{"compound": "PbUO4", "space_group": "Pbcm", "system": "hole transport", "method": "r2SCAN + SOC", "900 K Seebeck coefficient when doped to 1e+18 carriers per cubic centimeter [μV K⁻¹]": 635, "900 K Seebeck coefficient when doped to 1e+19 carriers per cubic centimeter [μV K⁻¹]": 439, "900 K Seebeck coefficient when doped to 1e+20 carriers per cubic centimeter [μV K⁻¹]": 245, "900 K Seebeck coefficient when doped to 1e+21 carriers per cubic centimeter [μV K⁻¹]": 79}
{"compound": "rock-salt PbTe", "space_group": "Fm-3m", "system": "tellurium vacancy", "method": "r2SCAN+rVV10 with HSE06 band edges", "remark": "further charges may be stable", "zero-phonon line (ZPL) for hole capture at q = 0 [eV]": 0.72, "mean phonon energy ħω for hole capture at q = 0 [meV]": 7}
{"compound": "TaPt4S6Se4", "space_group": "P3m1", "method": "LDA", "remark": "doubtful: it includes the strain energy of another functional's geometry", "formation enthalpy [eV/atom]": -0.61}
{"compound": "Sr2CaNpN4", "space_group": "Fmm2", "method": "r2SCAN shifted to the HSE06 gap", "calculated onset–gap separation (E_onset − E_gap) [eV]": 0.35, "lowest photon energy with direct absorption coefficient α_dir ≥ 10 μm⁻¹ [eV]": 2.94, "direct-transition absorption coefficient α(589 nm) [per μm]": 0.00, "maximum theoretical PV efficiency for a 0.5-micrometer-thick absorber (direct absorption only) [%]": 7.0}